{"formula": "Mn3CdO4", "sg": "P-43m", "xc": "r2SCAN+U", "magnetisation μ₀M with spins free to rotate [T]": 0.00, "m_net per magnetic atom (spins free to rotate) [Bohr magnetons]": 0.00}